r2SCAN gives Ni2VGa (Fm-3m) a permittivity at 633 nm (ε1) of 22 and a permittivity at 633 nm (ε2) of 20.

r2SCAN+rVV10 gives the Cd(0001)/MoC(10−10) interface a work of separation of 1.59 J/m², a work of adhesion (at most twice the metal's surface energy) of 0.92 J/m², a contact angle of 0 degrees and a spacing of 2.40 Å.

r2SCAN predicts that Hf2MnAu (P4/mmm) has a reflectance (450 nm) of 39 %, a reflectance (550 nm) of 46 %, a reflectance (633 nm) of 54 % and a reflectance (650 nm) of 56 %.

r2SCAN+rVV10 predicts that glassy Si0.657N0.343:H (33 at.% H, 2.417 g/cm3) (remark: a learned potential made the glass) has a Cahill-Pohl minimum thermal conductivity at 300 K of 1.4 W/(m K), a Cahill-Pohl minimum thermal conductivity at high temperature of 1.9 W/(m K), a longitudinal speed of sound of 7.95 km/s and a transverse speed of sound of 4.44 km/s.

HSE06 gives the VPrO3(10-1) surface (P2_1/c) (top layer 2 O, then O, from the bulk band edges) (remark: 4f levels left out) a surface electron affinity of 1.89 eV.

r2SCAN gives ZnIn14Ga (Cmmm) a mean Bader basin volume (Zn) of 20.3 Å³, a mean Bader basin volume (In) of 25.6 Å³ and a mean Bader basin volume (Ga) of 22.5 Å³.

r2SCAN gives AlTa5Si2 (I4/mcm) a plasma frequency of 2.65 eV, a rms Fermi velocity of 4.65 ×10⁵ m/s, a resistivity times mean free path of 34.0 ×10⁻¹⁶ Ω m², a lowest plasma frequency of 2.45 eV, a highest plasma frequency of 3.02 eV and a resistivity times mean free path along best axis of 27.3 ×10⁻¹⁶ Ω m².

r2SCAN gives NaAgN2O4 (Fdd2) an electron Frohlich coupling of 10.9, a hole Frohlich coupling of 11.1 and a mean longitudinal polar phonon of 26 meV.

r2SCAN gives Ti2InN (R-3m) a permittivity at 633 nm (ε1) of 5.0 and a permittivity at 633 nm (ε2) of 20.

r2SCAN predicts that YFeAl (Amm2) has an elastic constant (C44) of 59.8 GPa, an elastic constant (C55) of 50.8 GPa and an elastic constant (C66) of 48.9 GPa.

r2SCAN+rVV10 gives TcFr2Cl6 (Fm-3m) a field gradient Vzz (Fr) of 0.086 ×10²¹ V/m², a field gradient's asymmetry (Fr) of 0.00, a field gradient Vzz (Tc) of 0.00 ×10²¹ V/m², a field gradient Vzz (Cl) of 14.7 ×10²¹ V/m², a field gradient's asymmetry (Cl) of 0.00 and a quadrupole coupling size (Cl) of 29.0 MHz.

r2SCAN predicts that Sn4CuCo (C2/c) has a nearest neighbours (Co–Sn) of 2.57 Å and a nearest neighbours (Cu–Sn) of 2.61 Å.

r2SCAN gives AuMnS2 (R-3m) (remark: the magnetic order is undecided) a net magnetic moment of 1.00 μB per atom.

LDA predicts that Ag3Cu2Sc3 (P-62m) has a density of states within about 0.2 eV of the Fermi level of 0.600 states/eV per atom.

HSE06 predicts that the (010) surface of clinopyroxene ZnSiO3 (C2/c) (ending in Zn (out of ZnO2) over 2 O (out of ZnO2) and Zn, from the bulk band edges) has a surface ionization energy of 8.38 eV.

r2SCAN gives CoIr4 (I4/m) a bulk modulus of 332 GPa.

r2SCAN gives Cu4Ce2LaSi4 (Immm) a net magnetic moment of 0.00 μB per atom.

r2SCAN predicts that Am2C3N6 (C2/m) has a nearest neighbours (C–N) of 1.21 Å and a nearest neighbours (Am–N) of 2.41 Å.

r2SCAN gives PdNi2Hf2 (P4/mbm) a bulk modulus of 173 GPa.

r2SCAN+rVV10 with HSE06 band edges gives a GaAs(110) (F-43m)/SnO2(100) (P4_2/mnm) heterostructure a valence offset (film less substrate) of 3.20 eV and a conduction offset (film less substrate) of 1.65 eV.

r2SCAN predicts that CsCdPdF6 (Imma) has an energy above hull of 43 meV/atom, a cohesive energy of 3.44 eV/atom and a density of 4.77 g/cm³.

PBEsol predicts that ZrCaK2S4 (P2/m) has a mean electron effective mass of 0.58 electron masses.

r2SCAN gives the Y(Ti) defect in CoTiSi (P31m) (site fraction 1/9) a lattice constant a of 6.024 Å, a lattice constant c of 3.745 Å, a mean distance from the doped site to its 15 nearest neighbours of 2.898 Å and a change in volume per atom of 3.194 %.

r2SCAN predicts that Sn2Pt5Rh (Pbam) has a nearest neighbours (Rh–Sn) of 2.78 Å, a nearest neighbours (Pt–Sn) of 2.80 Å and a nearest neighbours (Pt–Pt) of 2.82 Å.

HSE06 predicts that the Mo2WSi6(001) surface (Fmmm) (20.3 Å thick film) has a work function of 3.94 eV.

r2SCAN predicts that Y3ONSe2 (C2/m) has a distance to the next valence band of 0.00 eV.

r2SCAN+rVV10 gives Zr2ICl5 (Amm2) an energy above hull of 13 meV/atom, a cohesive energy of 4.43 eV/atom, a density of 3.46 g/cm³ and a formation energy with spin-orbit coupling of -1.933 eV/atom.

PBE0 predicts that BiAg3La2Ca3F18 (P3) has a net magnetic moment of 0.00 μB per atom.

r2SCAN predicts that Mo6BaSe8 (R-3) has a unscreened plasma energy of free electrons of 1.04 eV, a lowest plasmon of 22.43 eV, a sunlight absorbed by an opaque piece of 65 %, a daylight through a 10 nm film of 40 %, a width of hyperbolic range of 0.00 eV and a mean interband ε2 from 800 to 2500 nm of 4.6.

r2SCAN+rVV10 with HSE06 band edges predicts that the v(Er) defect in ZnErCsSe3 (Cmcm) (remark: further charges may be stable) has an emission width at 300 K (electron capture at charge -2) of 0.38 eV.

r2SCAN+rVV10 predicts that Cu3Y2As4 (Cmcm) has a density of 6.96 g/cm³, an energy above competing phases of 26 meV/atom, a cohesive energy of 4.53 eV/atom and a states at Fermi level of 0.24 per eV per atom.

r2SCAN predicts that Li2S (Pnma) (at 300 K) has a lattice thermal conductivity of 1.9 W/(m K), an isotopically pure lattice thermal conductivity of 1.9 W/(m K), a lattice thermal conductivity in 100 nm grains of 1.7 W/(m K), a lattice thermal diffusivity of 0.77 mm²/s, an isochoric heat capacity of 2.44 MJ/(m³ K) and a heat capacity weighted anharmonic linewidth percent of frequency of 7.1.